DFT results

TaNb3B4 (#25) was studied in DFT-r2SCAN, where its unit cell volume equals 90.96 Å³ and its number of atoms in the cell equals 8.

GeCO4 (#216) was studied in DFT-PBEsol, where its cell volume V (24 atoms) equals 359.1 Å³.

C7H6N4S3 (P-1) was studied in r²SCAN+D3(BJ) (remark: doubtful: the cell isn't fully relaxed), where its unit cell volume equals 473.7 Å³ and its number of formula units Z equals 2.

RbCuCd3S4 (#160) was studied in DFT-r2SCAN, where its unit cell volume (hexagonal axes, 27 atoms) equals 658.8 Å³.

Pd6Li6Zn2SnGe (Fmm2) was studied in PET-OMat-S (machine-learned potential), where its cell volume V equals 951.7 Å³ and its number of atoms in the cell equals 64.

Sc4SnTe3 (#221) was studied in DFT-PBEsol, where its volume of the conventional unit cell equals 195.8 Å³ and its number of atoms in the cell equals 8.

Within DFT-r2SCAN, NiAgPd2Au2 (#156) is found to have a unit-cell volume of 95.37 Å³, a number of formula units Z of 1 and a volume per atom of 15.90 Å³.

Within SevenNet-0 (machine-learned potential), CaO2 (calcium dioxide) (#33) is found to have a unit cell volume of 153.5 Å³, a number of formula units Z of 4 and a volume per atom of 12.79 Å³.

Within DFT-r2SCAN, Tb5Ag2Bi (#140) is found to have a volume of the unit cell of 875.8 Å³ and a number of formula units Z of 4.

Within DFT-r2SCAN, Heusler YPd2Pb (#225) is found to have a unit cell volume (16 atoms) of 320.3 Å³ and a volume per atom of 20.02 Å³.

Within vdW-DF2, rock salt rubidium hydride (#225) is found to have a unit cell volume of 219.8 Å³ and a number of formula units Z of 4.

Te7O12F4 (#1) was studied in r²SCAN+rVV10, where its volume of the unit cell (Z = 1) equals 361.3 Å³ and its volume per atom equals 15.71 Å³.

Within DFT-r2SCAN, Y3Ir2AuZn3 (#189) is found to have a unit cell volume (Z = 1) of 174.7 Å³ and a volume per atom of 19.41 Å³.

Within DFT (LDA), LuScRh2Te2 (#115) is found to have a unit cell volume (Z = 1) of 121.8 Å³.

Within MACE-MPA-0 (machine-learned potential), Pd3Si2 (R-3m) is found to have a volume of the conventional unit cell (hexagonal axes) of 223.4 Å³, a number of formula units Z of 3 and a volume per atom of 14.89 Å³.

C2H2N2O (#62) was studied in rVV10, where its unit-cell volume equals 305.7 Å³ and its number of atoms in the cell equals 28.

Within DFT-HSE06, BaZrPt (P4/nmm) is found to have a conventional cell volume of 174.1 Å³ and a number of atoms in the cell of 6.

Within DFT-r2SCAN, YScO4 (Cm) is found to have a conventional cell volume (Z = 2) of 140.7 Å³.

CaTe3 (#41) was studied in DFT-PBEsol, where its unit cell volume equals 505.7 Å³ and its number of formula units Z equals 4.

Be2CdZnSe4 (#38) was studied in PET-MAD-S 1.6 (machine-learned potential), where its unit cell volume equals 339.1 Å³ and its number of formula units Z equals 2.

Te (tellurium) (#221) was studied in DFT-r2SCAN, where its unit cell volume (1 atom) equals 32.47 Å³.

Ba3PtO4 (#139) was studied in GAM, where its unit cell volume equals 308.8 Å³ and its number of formula units Z equals 2.

Within DFT (LDA), Na2Te (Fm-3m) is found to have a unit cell volume (Z = 4) of 359.6 Å³.

Within CHGNet 0.3.0 (machine-learned potential), CdHgS2 (#115) is found to have a unit cell volume of 212.7 Å³, a number of formula units Z of 2 and a volume per atom of 26.58 Å³.